Computed values

LiNbO3-type ZnSnO3 (R3c) by r²SCAN => computed Kane energy parameter of the lowest vertical band-to-band transition 0.06 eV
chalcopyrite AgAlTe₂ by r2SCAN+rVV10 => computed Kane energy parameter of the lowest vertical band-to-band transition 3.54 eV
Ta₉O₂₁(PO₄) (I4̄) by r²SCAN => computed Kane energy parameter of the lowest vertical band-to-band transition 0.00 eV